| Crystal | Symmetry | Theory | Result |
|---|---|---|---|
| RbTl2PaSe4 | P2/m | r2SCAN+rVV10 | cell volume (Z = 1) 257.2 Å³ |
| HLuTe | P-6m2, #187 | DFT-r2SCAN | cell volume (Z = 1) 55.23 Å³ |
| lanthanum zirconate (La2Zr2O7) | C2/m, #12 | DFT-r2SCAN | cell volume 401.1 Å³; number of formula units Z 2 |
| PdPt3Sc2Zn3 | Cm, #8 | DFT-r2SCAN | cell volume 280.7 Å³; number of atoms in the cell 18 |